{"formula": "cubic ScRh₂Ga", "sg": "Fm3̄m, No. 225", "xc": "r²SCAN", "N_3d(EF) of Sc in states/(eV·Sc atom)": 0.14, "N_4d(EF) of Rh in states/(eV·Rh atom)": 0.096, "N_4s(EF) of Ga in states/(eV·Ga atom)": 0.003, "N_4p(EF) of Ga in states/(eV·Ga atom)": 0.13}